{"formula": "V-Cr compound V₃Cr₂", "sg": "I4/mmm, #139", "case": "(105)-oriented surface, slab: large", "xc": "BEEF-vdW, on RPBE's structures", "adsorption energy ΔE_H calculated with the BEEF-vdW functional [eV]": -0.89}